Simulation summary

C34H31NO2 in #1 / r2SCAN+rVV10 shifted to the HSE06 gap / optical absorption edge at 1 μm⁻¹ (direct transitions only) 4.93 eV / theoretical energy difference ΔE (absorption onset minus band gap) 0.02 eV / optical absorption edge at 10 μm⁻¹ (direct transitions only) 5.19 eV / direct optical absorption coefficient α at λ = 589 nm 0.00 per μm / limiting efficiency of a 0.5-micrometre-thick solar cell based on the direct absorption spectrum 0.0 %
Hf4PtCo in P4/mmm / r2SCAN / density of electronic states g(E) within roughly 0.2 eV on either side of the Fermi level 0.656 states/eV per atom / spin polarization near the Fermi level -4.97 % / largest local magnetic moment (spin contribution) 1.402 μ_B
BaReN3 in #15 / r2SCAN + spin-orbit coupling / r2SCAN+SOC band gap 2.05 eV
BeGaB in #216, temperature: 300 / HSE06 / maximum directional lattice thermal conductivity κ_lat at T = 300 K (BTE with HSE06 force constants) 19.92 W/m-K / mean phonon thermal conductivity κph at 300 K for isotopically pure material (Boltzmann transport, HSE06) 21.22 W/m-K / 4ph share of the total scattering rate of heat-carrying phonons at 300 K (HSE06 phonon BTE) 10.0 % / Λ50 at 300 K (phonon BTE, HSE06) 39.6 nm / lattice thermal conductivity along the a axis at 300 K from the Boltzmann transport equation with HSE06 19.92 W/m-K / lattice thermal conductivity along the b axis at 300 K from the Boltzmann transport equation with HSE06 19.92 W/m-K
LaCo3SiB in #191 / r2SCAN / 5d orbital population per La atom (occupied states) 2.5 / occupied La 5d band center relative to the Fermi level -3.17 eV / 4f orbital population per La atom (occupied states) 0.3 / occupied La 4f band center relative to the Fermi level -1.89 eV / 3d orbital population per Co atom (occupied states) 7.9 / occupied Co 3d band center relative to the Fermi level -1.88 eV
AmNbO4 in #13 / HSE06 / theoretical band gap 3.36 eV
Mg3Hf2TiIr3Ga3 in #44, ε_biax = +3.6% in the (001) plane / LDA / theoretical direct gap Eg,dir 1.093 eV
Rb3K2AuP2 in #166 / r2SCAN+rVV10 shifted to the HSE06 gap / static refractive index n(0) 2.42 / clamped-ion dielectric permittivity ε(∞) 5.88 / optical constant n at 589 nm 2.92 / optical anisotropy Δn in the long-wavelength limit 0.486 / Δn at 589 nm 0.912 / optical absorption edge at 1 μm⁻¹ (direct transitions only) 2.27 eV
HgMg4Se2Te3 in #160 / HSE06 / E_f -0.99 eV/atom
Hg0.1875Mg0.8125Se/GaAs0.75Sb0.25 on InP(110) / HSE06 + spin-orbit coupling (remark: this method failed a lab check: barrier for electrons) / Ec(second layer) - Ec(first layer) -0.364 eV
Dy3CuSiS7 in #173 / r2SCAN / C11 139 GPa / C12 44.4 GPa / C13 57.0 GPa / C33 95.3 GPa / C44 41.5 GPa
c-In2O3, C-W pair (C_O–W_In) / HSE06 (remark: C_O–W_In(+5) has rearranged away from the named sites; the host may rearrange around C_O–W_In(+5); C_O–W_In(+5) may not be converged; a level of C_O–W_In may be missing) / metastable E(5+/4+) - E_VBM 1.40 eV / metastable E_CBM - E(5+/4+) 1.21 eV
Ca2IrSi2 in #12 / r2SCAN / E_f -0.77 eV/atom
Ba2YAlSe5 in P-1, Mg on Al's site / r2SCAN+rVV10 with HSE06 band edges (remark: further charges may be stable) / unpaired-electron count n_unp at a net charge of 0 1 / unpaired-electron count n_unp at a net charge of -1 0.00
BiSb3Se6 in #11, Se vacancy, atomic position 2e: 0.59, 0.25, 0.91 / DD-RSH-CAM (remark: further charges may be stable) / E(2+/0) - E_VBM 0.69 eV / E_CBM - E(2+/0) 0.07 eV
Rh4PtB2 in #46 / r2SCAN / CIE 1976 lightness 83 / CIELAB a* 1 / CIELAB b* (+ yellow, − blue) 5 / colour coordinate C* (CIELAB) 5
LaY3Pd4O10 in Pm, +2.4% biaxial strain in the (001) plane, other dimensions held / r2SCAN (remark: without LO-TO splitting) / highest phonon wavenumber at q = 0 (without LO–TO splitting) 569 cm-1
Pd3Ag4 in #71 / r2SCAN (remark: metallic, and in good metals electrons carry most of the heat) / Pugh's ductility index (B/G) 3.20 / longitudinal sound velocity 4.17 km/s / shear-wave speed cs 1.96 km/s / mean sound speed 2.20 km/s / TD 260 K / minimum lattice thermal conductivity 0.70 W/m-K
Mg3Ag7In2 in #139 / r2SCAN / ε1 at 633 nm -1.8 / imaginary part of the relative permittivity at 633 nm 16
KPdScCl6 in P312 / r2SCAN+rVV10 shifted to the HSE06 gap / static refractive index n(0) 1.81 / clamped-ion dielectric permittivity ε(∞) 3.28 / optical constant n at 589 nm 1.87 / optical anisotropy Δn in the long-wavelength limit 0.049 / Δn at 589 nm 0.061 / optical absorption edge at 1 μm⁻¹ (direct transitions only) 2.81 eV
La6NTe5 in #12 / r2SCAN+rVV10 / dip position in the reflection spectrum 660 nm / reflectivity at the dip wavelength 15 %
high-temperature Ru2Ge3(001) slab, terminated by a half-occupied layer of Ru, with 2 Ge beneath, from the bulk band edges / r2SCAN / surface EA 3.61 eV
HfNbN2 in #227 / PBEsol / density ρ 11.33 g/cm^3 / energy relative to the most stable decomposition products 71 meV atom⁻¹ / density of states at the Fermi level 0.39 per eV per atom
Ag2HgSiS4 in #121, antisite S on the Hg sublattice, at the allowed chemical potentials that minimize its formation energy / r2SCAN with HSE06 band edges (remark: further charges may be stable) / defect formation enthalpy with the Fermi energy at midgap 1.27 eV
KLiTcCl6 in #163 / r2SCAN+rVV10 / E_f -1.60 eV/atom
Zr2ZnAl2 in #12 / r2SCAN / C44 111 GPa / C55 41.3 GPa / C66 77.0 GPa / C15 3.6 GPa / C25 -9.7 GPa / C35 4.2 GPa
BaMg5Zn2 in #71 / r2SCAN / shear modulus G 17.2 GPa / tensile modulus 44.6 GPa / Poisson's coefficient ν 0.29 / density ρ 3.24 g/cm^3 / bulk modulus 35.4 GPa / universal elastic anisotropy index 4.0
LiB in #194 / r2SCAN / DOS at the Fermi level 0.17 per eV per atom
La2PdSiO6 in P-1 / r2SCAN / total magnetic moment per atom 0.00 μB per atom
Bi17W3O34 in #1 / r2SCAN+U / me* at 20° from [101] 2.1 m_e / me* at 10° from [011] 4.2 m_e / me* at 19° from [110] 8.0 m_e
NbNiAs2 in #62 / r2SCAN, from the Fermi surface / average plasma frequency ωp 2.69 eV
Ba3Cd3SbAs2H3 in #146 / WC / hole effective mass mh* harmonically averaged over directions 1.072 m_e